Computed values

crystal, space group, functional, remark, result
trigonal Pb4Si3C, #156, HSE12, -, density of states within about 0.2 eV of the Fermi energy 0.104 states/eV per atom; VRH shear modulus G 34.75 GPa; E_Hill 86.75 GPa; C11 106.4 GPa; C12 37.51 GPa; C13 23.75 GPa
hexagonal YSnGe, #194, r2SCAN+SOC, doubtful, density of states within about 0.2 eV of the Fermi energy 0.482 states/eV per atom
rhombohedral Ti2V2CN3, #166, DFT (PBEsol), -, density of states within about 0.2 eV of the Fermi energy 0.528 states/eV per atom; VRH shear modulus G 194.7 GPa; E_Hill 483.5 GPa; C11 559.0 GPa; C12 175.2 GPa; C13 201.6 GPa
hexagonal VAuAl, #194, r2SCAN+SOC, not the ground state, density of states within about 0.2 eV of the Fermi energy 0.414 states/eV per atom; maximum local spin moment 2.297 μB; largest single-atom μ_orb (magnitude) 0.023 μB